Calculated properties

When Sc₂YSiC (P4/mmm) is calculated with r2SCAN, the unscreened plasma frequency is 3.11 eV, the RMS Fermi velocity is 3.91 ×10⁵ m/s, the product of electrical resistivity ρ and carrier mean free path λ is 20.2 ×10⁻¹⁶ Ω m², the smallest intraband plasma frequency is 3.07 eV, the Drude plasma energy (maximum over directions) is 3.14 eV and the ρ0λ along the best axis is 19.6 ×10⁻¹⁶ Ω m².

When TaVP4 (Cm) is calculated with r2SCAN, the unscreened plasma frequency is 1.04 eV, the RMS Fermi velocity is 3.31 ×10⁵ m/s, the product of electrical resistivity ρ and carrier mean free path λ is 175 ×10⁻¹⁶ Ω m², the smallest intraband plasma frequency is 0.61 eV, the Drude plasma energy (maximum over directions) is 1.44 eV and the ρ0λ along the best axis is 108 ×10⁻¹⁶ Ω m².

When Au₃Ni₈Zr (R3m) is calculated with r2SCAN, the unscreened plasma frequency is 3.03 eV, the RMS Fermi velocity is 2.55 ×10⁵ m/s, the product of electrical resistivity ρ and carrier mean free path λ is 15.6 ×10⁻¹⁶ Ω m², the smallest intraband plasma frequency is 2.02 eV, the Drude plasma energy (maximum over directions) is 3.42 eV and the ρ0λ along the best axis is 12.6 ×10⁻¹⁶ Ω m².

When Ni₂La₃Si₃ (Cmcm) is calculated with r2SCAN, the unscreened plasma frequency is 2.76 eV, the RMS Fermi velocity is 3.58 ×10⁵ m/s, the product of electrical resistivity ρ and carrier mean free path λ is 24.1 ×10⁻¹⁶ Ω m², the smallest intraband plasma frequency is 2.20 eV, the Drude plasma energy (maximum over directions) is 3.50 eV and the ρ0λ along the best axis is 15.3 ×10⁻¹⁶ Ω m².

When RhNi₅Ti₆ (C2/m) is calculated with r2SCAN, the unscreened plasma frequency is 2.84 eV, the RMS Fermi velocity is 2.06 ×10⁵ m/s, the product of electrical resistivity ρ and carrier mean free path λ is 13.8 ×10⁻¹⁶ Ω m², the smallest intraband plasma frequency is 2.16 eV, the Drude plasma energy (maximum over directions) is 3.56 eV and the ρ0λ along the best axis is 9.20 ×10⁻¹⁶ Ω m².

We ran r2SCAN on Mg3HfNi8 (R3m) and found that its unscreened plasma frequency is 3.88 eV, its RMS Fermi velocity is 3.20 ×10⁵ m/s, its product of electrical resistivity ρ and carrier mean free path λ is 10.8 ×10⁻¹⁶ Ω m², its smallest intraband plasma frequency is 3.82 eV, its Drude plasma energy (maximum over directions) is 3.91 eV and its ρ0λ along the best axis is 10.7 ×10⁻¹⁶ Ω m².

We ran r2SCAN on SnPd₆Ba₂P (R-3m) and found that its unscreened plasma frequency is 2.88 eV, its RMS Fermi velocity is 4.09 ×10⁵ m/s, its product of electrical resistivity ρ and carrier mean free path λ is 26.5 ×10⁻¹⁶ Ω m², its smallest intraband plasma frequency is 2.18 eV, its Drude plasma energy (maximum over directions) is 3.17 eV and its ρ0λ along the best axis is 22.9 ×10⁻¹⁶ Ω m².

We ran r2SCAN on PtFe₃Hf₂ (P6₃/mmc) and found that its unscreened plasma frequency is 2.03 eV, its RMS Fermi velocity is 2.69 ×10⁵ m/s, its product of electrical resistivity ρ and carrier mean free path λ is 36.3 ×10⁻¹⁶ Ω m², its smallest intraband plasma frequency is 1.90 eV, its Drude plasma energy (maximum over directions) is 2.09 eV and its ρ0λ along the best axis is 34.0 ×10⁻¹⁶ Ω m².

We ran r2SCAN on YPtIn (P-62m) and found that its unscreened plasma frequency is 3.87 eV, its RMS Fermi velocity is 3.78 ×10⁵ m/s, its product of electrical resistivity ρ and carrier mean free path λ is 15.4 ×10⁻¹⁶ Ω m², its smallest intraband plasma frequency is 3.15 eV, its Drude plasma energy (maximum over directions) is 5.01 eV and its ρ0λ along the best axis is 9.37 ×10⁻¹⁶ Ω m².

We ran r2SCAN on AuIn6Sn2 (P-62m) and found that its unscreened plasma frequency is 5.92 eV, its RMS Fermi velocity is 9.08 ×10⁵ m/s, its product of electrical resistivity ρ and carrier mean free path λ is 13.6 ×10⁻¹⁶ Ω m², its smallest intraband plasma frequency is 5.91 eV, its Drude plasma energy (maximum over directions) is 5.94 eV and its ρ0λ along the best axis is 13.6 ×10⁻¹⁶ Ω m².

We ran r2SCAN on GaPtNb₆ (I4/mmm) and found that its unscreened plasma frequency is 3.73 eV, its RMS Fermi velocity is 3.34 ×10⁵ m/s, its product of electrical resistivity ρ and carrier mean free path λ is 12.8 ×10⁻¹⁶ Ω m², its smallest intraband plasma frequency is 3.48 eV, its Drude plasma energy (maximum over directions) is 3.86 eV and its ρ0λ along the best axis is 12.0 ×10⁻¹⁶ Ω m².

When Mn₂As₃ (C2/m) is calculated with r2SCAN, the unscreened plasma frequency is 3.67 eV, the RMS Fermi velocity is 5.93 ×10⁵ m/s, the product of electrical resistivity ρ and carrier mean free path λ is 23.3 ×10⁻¹⁶ Ω m², the smallest intraband plasma frequency is 2.99 eV, the Drude plasma energy (maximum over directions) is 4.45 eV and the ρ0λ along the best axis is 16.9 ×10⁻¹⁶ Ω m².